With DFT (PBEsol), we obtain for orthorhombic AlGaNbTi in Pmmm (+2% isotropic strain within the (100) plane) a wavenumber of the lowest-lying optical phonon at the Brillouin zone centre (negative if imaginary) of 159.6 cm^-1.

With DFT (r2SCAN), we obtain for rhombohedral SrCaICl3 in R3m a wavenumber of the lowest-lying optical phonon at the Brillouin zone centre (negative if imaginary) of 56.64 cm^-1, a direction-averaged optical dielectric constant of 2.991, a directionally averaged long-wavelength refractive index of 1.729 and a double refraction (n_e − n_o) of -0.026.

With DFT (PBEsol), we obtain for cubic K3TeF in Pm-3m a wavenumber of the lowest-lying optical phonon at the Brillouin zone centre (negative if imaginary) of 78.70 cm^-1, an average κ_L at room temperature of 0.911 W/(m·K) and a mean phonon thermal conductivity κ_ph at room temperature, excluding phonon-isotope scattering of 0.914 W/(m·K).

With PET-OMAD-S (machine-learned potential), we obtain for Sn2Si3C4Ge in R3m (at 6 GPa) a wavenumber of the lowest-lying optical phonon at the Brillouin zone centre (negative if imaginary) of 64.46 cm^-1.

With hybrid DFT (HSE06), we obtain for tetragonal Ni2SrBaSi2 in P4mm a wavenumber of the lowest-lying optical phonon at the Brillouin zone centre (negative if imaginary) of 68.64 cm^-1.

With DFT (PBEsol), we obtain for LuAl2Si2 in P-3m1 (+0.8% biaxial strain in the (0001) plane) a wavenumber of the lowest-lying optical phonon at the Brillouin zone centre (negative if imaginary) of 154.2 cm^-1.

With DFT (r2SCAN), we obtain for tetragonal Al6PAs5 in P-4m2 a wavenumber of the lowest-lying optical phonon at the Brillouin zone centre (negative if imaginary) of 69.43 cm^-1, an average κ_L at room temperature of 57.65 W/(m·K), a lattice thermal conductivity κ_⊥ (normal to c) at room temperature of 66.01 W/(m·K), a lattice thermal conductivity κ_L along c at room temperature of 40.92 W/(m·K) and a mean phonon thermal conductivity κ_ph at room temperature, excluding phonon-isotope scattering of 57.65 W/(m·K).

Calculations on tetragonal Ga2Te5 in I4/m (-1.2% isotropic strain within the (001) plane) with DFT (PBEsol) yield a wavenumber of the lowest-lying optical phonon at the Brillouin zone centre (negative if imaginary) of 59.17 cm^-1, an average κ_L at room temperature of 2.704 W/(m·K), a lattice thermal conductivity κ_⊥ (normal to c) at room temperature of 2.503 W/(m·K), a lattice thermal conductivity κ_L along c at room temperature of 3.105 W/(m·K) and a mean phonon thermal conductivity κ_ph at room temperature, excluding phonon-isotope scattering of 2.752 W/(m·K).